Computed values

## rhombohedral ScWN3 (R3c), H interstitial (H_i)
r2SCAN, against HSE06's band edges results
formation energy of interstitial H⁺ at the valence-band top: -1.12 eV